Computed values

At the r2SCAN+rVV10 level, Ca6Te5 in C2/m shows a phonon free energy Fph(50 K) of 22 meV per atom, a phonon free energy Fph(100 K) of 17 meV per atom, a phonon free energy Fph(200 K) of -9 meV per atom, a phonon free energy Fph(298 K) of -45 meV per atom, a phonon free energy Fph(600 K) of -201 meV per atom and a phonon free energy Fph(1000 K) of -469 meV per atom.

At the r2SCAN with HSE06 band edges level, Ca(Sr) in orthorhombic ordered Sr0.5Ca1.5Ge in Pmc21 (Δμ at the growth limit of lowest defect ΔHf) shows a formation energy with the Fermi level at midgap of -0.01 eV.

According to r2SCAN+rVV10 with HSE06 band edges, Pnna GeAsSe(001) on Fm-3m CsF(110) has an Ev(GeAsSe) - Ev(CsF) of 1.06 eV and an Ec(GeAsSe) - Ec(CsF) of -4.01 eV.

At the r2SCAN+rVV10 level, a film of Hf(0001) on AlGa3N4(010) [wurtzite (11-20)] shows a minimum interfacial distance of 2.13 angstrom and an interface dipole Δ of 0.79 eV.

According to r2SCAN with HSE06 band edges, O(i) in orthorhombic ordered Sn0.75Ge0.25O2 in Immm has a number of unpaired electrons in the +1 charge state of 1 and a number of unpaired electrons in the 0 charge state of 0.00.

According to r2SCAN+D3(BJ), tetragonal ordered Ba0.75Sr0.25Mg in P4/mmm has a DOS near EF (about ±0.2 eV) of 0.822 states/eV per atom.

According to r2SCAN+U, trigonal NiSr4O5 in P-3m1 has a mass density of 4.64 g/cm^3 and an energy relative to competing phases of 170 meV per atom.

According to r²SCAN, tetragonal AlNi12As3 in P4/mmm has an average QTAIM charge of Ni of -0.13 e, an average QTAIM charge of Al of 2.02 e and an average QTAIM charge of As of -0.15 e.

At the r²SCAN level, tetragonal Ga4ZnCu in I4/mcm shows a C11 of 142 GPa, a C12 of 29.5 GPa, a C13 of 57.1 GPa, a C33 of 174 GPa, a C44 of 36.5 GPa and a C66 of 36.2 GPa.

According to r²SCAN, V(Fe)^{0} in marcasite FeTe2 in Pnnm (Fe-rich regime) has a ΔEf without atomic relaxation of 1.08 eV.

According to r²SCAN, YZrNi4Ga2 in P-6m2 has a V/N of 15 Å³/atom.

At the r2SCAN+rVV10 level, tetragonal Ba4As2Te in I41/amd shows a C11 of 45.1 GPa, a C12 of 34.4 GPa, a C13 of 9.7 GPa, a C33 of 27.2 GPa, a C44 of 9.2 GPa and a C66 of 9.4 GPa.

At the r²SCAN level, hexagonal SnZnCa in P63mc shows a Fermi-level density of states of 0.085 per eV per atom.

According to r²SCAN, cubic GaZr3 in Pm-3n has a heat of formation of -0.3 eV per atom.

At the r²SCAN level, cubic RuYNaH6 in F-43m (at a temperature of 600 K) shows an ω at 50% κph accumulation (100 nm grains) of 101 cm⁻¹.

According to r2SCAN shifted to the HSE06 gap + spin-orbit coupling, orthorhombic TlKSeO4 in Cmcm has a n(0) of 1.79, a high-frequency dielectric constant of 3.22, a real part of the complex refractive index at 589 nm of 1.83, a birefringence in the long-wavelength limit of 0.044, a birefringence at a wavelength of 589 nm of 0.049 and an Abbe number of 28.